Formula  Space group  Theory  Result
AsTeSe4  C2/m, monoclinic  r2SCAN+rVV10  mean Bader basin volume (As) 16.6 Å³; mean Bader basin volume (Te) 21.2 Å³; mean Bader basin volume (Se) 28.1 Å³
ScPtSi2  Cmcm, orthorhombic  r²SCAN  mean Bader basin volume (Sc) 11.4 Å³; mean Bader basin volume (Pt) 26.0 Å³; mean Bader basin volume (Si) 14.5 Å³
Rb2BaUSe4  P2/m, monoclinic  r2SCAN+rVV10  mean Bader basin volume (Rb) 30.0 Å³; mean Bader basin volume (Ba) 27.7 Å³; mean Bader basin volume (U) 21.9 Å³; mean Bader basin volume (Se) 41.3 Å³
Ca3Au  P21/m, monoclinic  r²SCAN  mean Bader basin volume (Ca) 26.4 Å³; mean Bader basin volume (Au) 56.0 Å³
TTCP (tetracalcium phosphate)  -  r²SCAN  mean Bader basin volume (Ca) 12.1 Å³; mean Bader basin volume (P) 2.8 Å³; mean Bader basin volume (O) 15.9 Å³
C5H6OS2  P21/c, monoclinic  r2SCAN+rVV10  mean Bader basin volume (C) 9.3 Å³; mean Bader basin volume (H) 6.1 Å³; mean Bader basin volume (O) 18.7 Å³; mean Bader basin volume (S) 24.8 Å³
KEuGeSe4  P21/m, monoclinic  r2SCAN+rVV10  mean Bader basin volume (K) 21.5 Å³; mean Bader basin volume (Eu) 19.6 Å³; mean Bader basin volume (Ge) 14.9 Å³; mean Bader basin volume (Se) 35.2 Å³
Au3Sb  Pm-3m  r²SCAN  mean Bader basin volume (Au) 19.5 Å³; mean Bader basin volume (Sb) 19.4 Å³
Sr2Ir2Zn3Ga  Cm, monoclinic  r²SCAN  mean Bader basin volume (Sr) 19.9 Å³; mean Bader basin volume (Ir) 26.9 Å³; mean Bader basin volume (Zn) 18.9 Å³; mean Bader basin volume (Ga) 19.8 Å³
Ca2MnN3  Cmce, orthorhombic  r²SCAN  mean Bader basin volume (Ca) 12.4 Å³; mean Bader basin volume (Mn) 8.1 Å³; mean Bader basin volume (N) 16.0 Å³
C4H11NO2S  Pmn21, orthorhombic  r2SCAN+rVV10  mean Bader basin volume (C) 8.7 Å³; mean Bader basin volume (H) 5.8 Å³; mean Bader basin volume (O) 17.5 Å³; mean Bader basin volume (N) 17.4 Å³; mean Bader basin volume (S) 5.5 Å³
indium  Cmce, orthorhombic  r²SCAN  mean Bader basin volume (In) 28.9 Å³
NiTh5Se4  I4/m, tetragonal  r2SCAN+rVV10  mean Bader basin volume (Ni) 25.8 Å³; mean Bader basin volume (Th) 24.3 Å³; mean Bader basin volume (Se) 28.0 Å³
Tl2Mn2O7  Fd-3m, cubic  r2SCAN+U  mean Bader basin volume (Tl) 14.7 Å³; mean Bader basin volume (Mn) 6.8 Å³; mean Bader basin volume (O) 11.3 Å³
Ac4AgO7  C2/m  r²SCAN  mean Bader basin volume (Ag) 18.0 Å³; mean Bader basin volume (Ac) 21.7 Å³; mean Bader basin volume (O) 14.7 Å³
CaCm2Te4  P2/m, monoclinic  r2SCAN+rVV10  mean Bader basin volume (Ca) 14.8 Å³; mean Bader basin volume (Cm) 21.9 Å³; mean Bader basin volume (Te) 46.9 Å³
MnC6O6N2H6S2F6  P-1  r2SCAN+U+rVV10  mean Bader basin volume (F) 15.5 Å³
ordered SnTa0.5Nb0.5Te2  P-6m2, hexagonal  r2SCAN+rVV10  mean Bader basin volume (Sn) 33.7 Å³; mean Bader basin volume (Ta) 16.0 Å³; mean Bader basin volume (Nb) 15.8 Å³; mean Bader basin volume (Te) 31.3 Å³
Sc2Fe3Ru  P63/mmc, hexagonal  r²SCAN  mean Bader basin volume (Sc) 11.0 Å³; mean Bader basin volume (Fe) 15.6 Å³; mean Bader basin volume (Ru) 21.9 Å³
Ca3TeSe2  P-3m1, trigonal  r2SCAN+rVV10  mean Bader basin volume (Ca) 14.1 Å³; mean Bader basin volume (Te) 45.9 Å³; mean Bader basin volume (Se) 39.1 Å³
Cs4MoF7  C2/m, monoclinic  r2SCAN+U  mean Bader basin volume (Cs) 36.5 Å³; mean Bader basin volume (Mo) 12.5 Å³; mean Bader basin volume (F) 17.1 Å³
Rb2SrPaS4  P2/m, monoclinic  r2SCAN+rVV10  mean Bader basin volume (Rb) 28.4 Å³; mean Bader basin volume (Sr) 18.8 Å³; mean Bader basin volume (Pa) 20.9 Å³; mean Bader basin volume (S) 34.9 Å³
Nb4VS8  P63/mmc, hexagonal  r²SCAN  mean Bader basin volume (Nb) 13.1 Å³; mean Bader basin volume (V) 10.0 Å³; mean Bader basin volume (S) 21.8 Å³
Mn5In3O12  P1  r2SCAN+U  mean Bader basin volume (Mn) 8.0 Å³; mean Bader basin volume (In) 11.5 Å³; mean Bader basin volume (O) 11.5 Å³
SrCrC  P4/nmm, tetragonal  r2SCAN+rVV10  mean Bader basin volume (Sr) 30.1 Å³; mean Bader basin volume (Cr) 10.2 Å³; mean Bader basin volume (C) 17.2 Å³
Hf4C2BiTe  P-6m2, hexagonal  r²SCAN  mean Bader basin volume (Hf) 13.6 Å³; mean Bader basin volume (C) 15.2 Å³; mean Bader basin volume (Bi) 30.0 Å³; mean Bader basin volume (Te) 27.7 Å³
Mg6PdAg5  P2/m  r²SCAN  mean Bader basin volume (Mg) 6.1 Å³; mean Bader basin volume (Pd) 30.4 Å³; mean Bader basin volume (Ag) 28.9 Å³
RhAsP  P21/c, monoclinic  r²SCAN  mean Bader basin volume (Rh) 15.4 Å³; mean Bader basin volume (As) 17.0 Å³; mean Bader basin volume (P) 16.3 Å³
Au4In3Sn  Pmm2, orthorhombic  r²SCAN  mean Bader basin volume (Au) 23.4 Å³; mean Bader basin volume (In) 18.7 Å³; mean Bader basin volume (Sn) 20.2 Å³
Co2GeS4  Fd-3m  r²SCAN  mean Bader basin volume (Co) 9.6 Å³; mean Bader basin volume (Ge) 15.7 Å³; mean Bader basin volume (S) 20.0 Å³
Mg5Ga4Sn  P4/mmm  r²SCAN  mean Bader basin volume (Mg) 7.0 Å³; mean Bader basin volume (Ga) 31.3 Å³; mean Bader basin volume (Sn) 35.1 Å³
TaPd6Ga  P4/mmm, tetragonal  r²SCAN  mean Bader basin volume (Ta) 12.6 Å³; mean Bader basin volume (Pd) 15.7 Å³; mean Bader basin volume (Ga) 12.6 Å³